Calculations on a (010) slab of HKO (space group P2<sub>1</sub>/c) (7.9 Å film) with r²SCAN yield a surface ionisation energy of 4.2 eV.

Calculations on a (001) slab of monoclinic As<sub>2</sub>Te<sub>3</sub> (terminated by As over Te, from the bulk band edges) with HSE yield a surface ionisation energy of 4.9 eV.

With r2SCAN+U, we obtain for a (01-12) slab of C<sub>2</sub>MgMnO<sub>6</sub> (space group R-3) (terminated by half a plane of O over half a plane of C<sub>2</sub>O<sub>2</sub>, half a plane of O and MgMn, from the bulk band edges) a surface ionisation energy of 7.2 eV.

With r²SCAN, we obtain for a (20-1) slab of Ba<sub>2</sub>IrO<sub>6</sub>Sr (space group C2/m) (terminated by half a plane of Sr over BaO<sub>2</sub>, from the bulk band edges) a surface ionisation energy of 2.5 eV.